DFT results

[r²SCAN] Fe2Cu3 [I4/mmm]: net magnetization = 1.16 μB/atom
[revPBE] Ni3S2 [R32]: net magnetization = 0.00 μB/atom
[r2SCAN+rVV10] skutterudite Sn3Ir2Te3 [R-3]: net magnetization = 0.00 μB/atom
[LDA+SOC] Pt3Ni2 [C2/m]: net magnetization = 0.23 μB/atom
[r2SCAN+rVV10] Cs4NaNp3Se8 [R-3m]: net magnetization = 0.62 μB/atom
[r²SCAN] YAl2N3 [Cmc21]: net magnetization = 0.00 μB/atom
[r²SCAN] Sr2Ru3O10 [P-1]: net magnetization = 0.00 μB/atom
[r²SCAN] FePd5Au2 [I4/mmm]: net magnetization = 0.58 μB/atom
[PBEsol+SOC] rutile VO2 [P42/mnm]: net magnetization = 0.33 μB/atom
[r²SCAN] L12 TiNi3 [Pm-3m]: net magnetization = 0.00 μB/atom
[r2SCAN+U] GdV2O4 [C2]: net magnetization = 0.00 μB/atom
[HSE] Mg2HgCdS4 [I-42m]: net magnetization = 0.00 μB/atom
[r²SCAN] BaLa2Ru [R3m]: net magnetization = 0.01 μB/atom
[r²SCAN] Co2RhSi2 [P4/mbm]: net magnetization = 0.00 μB/atom
[optPBE-vdW] CrMn2Ni [Fm-3m], ε_biax = +3.6% in the (001) plane (remark: doubtful): net magnetization = 1.07 μB/atom
[HSE] VSnS4 [Imma], (110) facet, 9.8 Å thin film (remark: doubtful): net magnetization = 0.12 μB/atom
[HISS] Co2Pt [I4/mmm], (110) surface, 5.6 Å film: net magnetization = 1.54 μB/atom
[LDA] TiMn2Ga [Fm-3m], +2.4% (001) biaxial strain, out-of-plane dimension fixed (remark: doubtful): net magnetization = 0.76 μB/atom
[HSE] LiBeP [P63mc]: net magnetization = 0.00 μB/atom
[HSE06+D3] InGaSeS2 [Cmc21]: net magnetization = 0.00 μB/atom
[r²SCAN] La5Mg4Ga [P4/mmm]: net magnetization = 0.04 μB/atom
[GGA-PBEsol] Ru2CoAl2 [I4/mmm]: net magnetization = 0.54 μB/atom
[GAM] Ag3CrH6 [C2/m]: net magnetization = 0.30 μB/atom
[PBE+U] SrGd2Sc2O7 [I4/mmm]: net magnetization = 1.17 μB/atom